Calculated properties

## Sc2Ir5GeSi2 in P4/mbm
DFT-r2SCAN results
average interband dielectric loss factor ε″ over the 800–2500 nm band: 19

## CaPrAlO4 in Cmcm
DFT-HSE06 results
remark: 4f levels left out
calculated bandgap energy: 4.66 eV

## Magnéli phase Ti7O13
r2SCAN+U results
ΘCW: -2.8 K

## TeSe2 in R-3m
vdW-DF3-opt2 results
cell volume per atom: 27.9 A^3/atom